r2SCAN+rVV10 gives Cmc21 Ca3Ti2O7(100) on F-43m BeTe(100) an ideal work of separation of 1.64 J m⁻², a minimum interfacial distance of 1.50 angstrom and an interface dipole of -3.55 eV.
r2SCAN+rVV10 predicts that Fm-3m TiN(100) on P63/mmc Li3P(0001) (remark: this method failed a lab check: work of separation) has an ideal work of separation of 0.873 J m⁻².
r2SCAN+rVV10 predicts that cubic V$_3$Sb(111) deposited on trigonal Co$_2$AlSi$_2$(0001) has an ideal work of separation of 4.41 J m⁻², a minimum interfacial distance of 2.41 angstrom and a contact potential difference Φ(V$_3$Sb) − Φ(Co$_2$AlSi$_2$) of -1.17 eV.
r2SCAN+rVV10 gives the Sb(0001)/MgWO$_4$(010) (wolframite type) interface (remark: this method failed a lab check: a work of adhesion's change between two substrates) an ideal work of separation of 0.31 J m⁻² and a metal–substrate work of adhesion W$_a$ (not exceeding 2σ_metal) of 0.31 J m⁻².
r2SCAN+rVV10 predicts that monoclinic AlGa$_3$N$_4$(010) [wurtzite (11-20)] deposited on 4H SiC(11$\bar{2}$0) has an ideal work of separation of 4.74 J m⁻², a minimum interfacial distance of 1.79 angstrom and an interface dipole of -1.29 eV.
r2SCAN+rVV10 predicts that Fm-3m Co(111) on Im-3m Nb(110) has an ideal work of separation of 4.80 J m⁻², a minimum interfacial distance of 2.46 angstrom and a contact potential difference Φ(Co) − Φ(Nb) of 0.589 eV.
r2SCAN+rVV10 predicts that cubic GeTe(100) deposited on cubic PbSe(100) has an ideal work of separation of 0.60 J m⁻² and a minimum interfacial distance of 2.88 angstrom.
r2SCAN+rVV10 predicts that full-Heusler Co$_2$FeSi(100) deposited on fcc Cu(100) has an ideal work of separation of 3.35 J m⁻², a minimum interfacial distance of 2.29 angstrom and a contact potential difference Φ(Co$_2$FeSi) − Φ(Cu) of -0.302 eV.
r2SCAN+rVV10 predicts that F-43m LiAlGe(110) on F-43m LiAlSi(110) has an ideal work of separation of 2.04 J m⁻², a minimum interfacial distance of 2.55 angstrom and an interface dipole of 0.0530 eV.
r2SCAN+rVV10 gives cubic Co$_2$MnSi(110) deposited on monoclinic Nb$_2$Se(100) an ideal work of separation of 2.61 J m⁻², a minimum interfacial distance of 2.41 angstrom and a contact potential difference Φ(Co$_2$MnSi) − Φ(Nb$_2$Se) of 0.776 eV.
r2SCAN+rVV10 gives the Ag(111)/MoN(10$\bar{1}$0) (δ-MoN type) interface an ideal work of separation of 1.49 J m⁻², a metal–substrate work of adhesion W$_a$ (not exceeding 2σ_metal) of 1.49 J m⁻², a contact angle of 78.4 deg and a separation between the metal and substrate slabs of 2.04 angstrom.
r2SCAN+rVV10 predicts that hexagonal WN(0001) deposited on face-centered cubic Pd(111), coincidence cell 3 has an ideal work of separation of 5.40 J m⁻², a minimum interfacial distance of 2.43 angstrom and a contact potential difference Φ(WN) − Φ(Pd) of 0.119 eV.
r2SCAN+rVV10 gives body-centered cubic W(100) deposited on cubic CaS(100) (remark: this method failed a lab check: work of separation) an ideal work of separation of 1.41 J m⁻².
r2SCAN+rVV10 gives R-3m Bi(0001) on Amm2 BaTiO3(010) (remark: this method failed a lab check: work of separation) an ideal work of separation of 0.36 J m⁻².
r2SCAN+rVV10 predicts that hexagonal Co(0001) deposited on cubic CuI(110) (remark: this method failed a lab check: work of separation) has an ideal work of separation of 1.15 J m⁻².
r2SCAN+rVV10 gives bilayer NaTaCl$_6$ a W$_{sep}$ of 0.219 J m⁻², a tangential interface stiffness (K$_t$) of 15.0 GPa/nm and an interlayer gap between outermost atomic planes of 0.130 angstrom.
r2SCAN+rVV10 predicts that P6322 Ni3N(0001) on Pm-3m CsCl(110) (remark: this method failed a lab check: work of separation) has an ideal work of separation of 0.56 J m⁻².
r2SCAN+rVV10 predicts that Fd-3m Ag2MoO4(111) on P63/mmc MoSe2(0001) has an ideal work of separation of 0.561 J m⁻², a minimum interfacial distance of 2.81 angstrom and an interface dipole of 1.43 eV.
r2SCAN+rVV10 gives rhombohedral KLaO$_2$(10$\bar{1}$4) deposited on cubic Si(110), coincidence cell 2 an ideal work of separation of 0.836 J m⁻², a minimum interfacial distance of 1.63 angstrom and an interface dipole of -2.48 eV.
r2SCAN+rVV10 predicts that tetragonal ZrSiS(001) deposited on orthorhombic Zn$_2$SnO$_4$(100) [spinel (110)] (remark: this method failed a lab check: work of separation) has an ideal work of separation of 0.763 J m⁻².
r2SCAN+rVV10 gives monoclinic HfS$_3$(001) deposited on cubic RbBr(100) an ideal work of separation of 0.24 J m⁻², a minimum interfacial distance of 3.68 angstrom and an interface dipole of 0.10 eV.
r2SCAN+rVV10 gives Fm-3m BaSe(100) on I4/mmm Rb2CaH4(001) an ideal work of separation of 0.55 J m⁻², a minimum interfacial distance of 2.97 angstrom and an interface dipole of 0.95 eV.
r2SCAN+rVV10 predicts that R-3m Bi2Se3(0001) on R-3m NaInS2(10-11) has an ideal work of separation of 0.269 J m⁻², a minimum interfacial distance of 2.81 angstrom and an interface dipole of 0.357 eV.
r2SCAN+rVV10 predicts that hexagonal ZnS(10$\bar{1}$0) [4H polytype] deposited on cubic perovskite KMgH$_3$(100) has an ideal work of separation of 0.75 J m⁻², a minimum interfacial distance of 1.63 angstrom and an interface dipole of 2.26 eV.